Calculated properties

| crystal | space group | case | theory | remark | VBM depth below vacuum [eV] |
|---|---|---|---|---|---|
| Ag2MgSiS4 | I-4 | (112) surface, ending in S over 2 S, from the bulk band edges | DFT-r2SCAN | - | 6.50 |
| Ga2BiSb | I-42d | (110) surface | DFT-PBEsol | - | 4.23 |
| orthorhombic ordered CaSe0.8S0.2 | Immm | (001) surface, top layer half a layer of CaSe, then CaSe, CaSe and CaS, from the bulk band edges | DFT-HSE06 | - | 5.31 |
| Sb6S4Te5 | - | two-dimensional crystal | rev-vdW-DF2 | doubtful | 5.25 |